Calculated properties

formula  symmetry  functional  remark  bulk over shear modulus  longitudinal sound speed [km/s]  transverse sound speed [km/s]  mean sound speed [km/s]  Debye temperature [K]  minimum lattice thermal conductivity [W/(m K)]  measured
Ba₃AsP  P2₁/c, #14  r²SCAN+rVV10  -  2.23  3.23  1.71  1.91  171  0.33  -
NbV₂  P6₃/mmc, #194  r2SCAN  metallic, and in good metals electrons carry most of the heat  4.38  5.98  2.50  2.83  341  1.0  -
NiW₃(PO₄)₆  P1, #1  r²SCAN+U  -  1.43  5.21  3.13  3.46  432  1.1  -
Ca2MnIr4Si3  P-4m2  r2SCAN  metallic, and in good metals electrons carry most of the heat  2.48  5.02  2.57  2.88  334  0.86  -
ordered ZnBr₁.₅Cl₀.₅  Pmm2, #25  r²SCAN+rVV10  -  1.97  2.83  1.55  1.73  172  0.37  -
Rb₂Ni(H₂P₂O₇)₂·2H₂O  P1̄, #2  r²SCAN+U  -  1.88  3.86  2.15  2.40  314  0.88  -
Ta₂Co₁₂P₇  P6̄, #174  r2SCAN  metallic, and in good metals electrons carry most of the heat  2.20  6.59  3.51  3.92  522  1.5  -
barentsite (Na₇Al(CO₃)₂(HCO₃)₂F₄)  -  r2SCAN  -  1.96  5.91  3.26  3.63  490  1.4  -
La₂AgZn₃Ga₄  P4̄m2, #115  r2SCAN  metallic, and in good metals electrons carry most of the heat  1.81  4.41  2.49  2.77  304  0.71  -
Fe2RhAl4  P2/m  r2SCAN  metallic, and in good metals electrons carry most of the heat  1.60  6.69  3.91  4.33  534  1.4  -
NaCrW₂O₈  P2/c, #13  r²SCAN+U  -  1.95  5.10  2.82  3.14  413  1.2  -
Sr₃InBi₃  Pnma, #62  r²SCAN+rVV10  -  1.66  2.99  1.73  1.92  173  0.33  -
YRh₄Ag  F4̄3m, #216  r2SCAN  metallic, and in good metals electrons carry most of the heat  2.82  5.05  2.48  2.79  325  0.85  -
ilmenite CdSnO3  R-3  r2SCAN  -  3.08  5.53  2.63  2.96  375  1.1  CdSnO3 (perovskite structure, Pnma): longitudinal speed of sound 6.33 km/s (polycrystal), transverse speed of sound 3.38 km/s (polycrystal)
CrPd₂Au  P4/mmm, #123  r2SCAN  metallic, and in good metals electrons carry most of the heat  2.75  4.37  2.16  2.43  290  0.78  -
Sc₃Zr₂  C2/m, #12  r2SCAN  metallic, and in good metals electrons carry most of the heat  1.70  5.25  3.01  3.35  344  0.75  -